First-principles data

At the r2SCAN level, V in the Ti matrix (T = 600 K) shows a free energy of segregation to grain boundaries of -0.305 eV, a segregation energy at the deepest site of -0.448 eV and a volume added per dissolved atom of -2.338 Å³.
At the r2SCAN level, N in hcp Co at 700 K shows a free energy of segregation to grain boundaries of -0.289 eV, a segregation energy at the deepest site of -0.461 eV and a volume added per dissolved atom of 7.568 Å³.